Simulation summary

r2SCAN gives GaAlTeO$_{6}$ (P4$_{2}$nm) a density of 5.92 g/cm³, an energy above competing phases of 3 meV/atom and a cohesive energy of 4.88 eV/atom.
r2SCAN+rVV10 predicts that BiSb4S8 (F-43m) has a width of the clear window above the lowest plasmon of 0.00 eV, a width of the hyperbolic range of photon energy of 0.00 eV, a chroma C* of 4, a lightness L* of 68, a redness a* of -3 and a yellowness b* of -1.